DFT results

Q: What does PBEsol+DMFT give for PdPtCu$_2$O$_4$ (P2/m, No. 10) (-2% uniaxial strain along [001])?
A: The electronic specific heat coefficient is 34.744 mJ/(mol K²).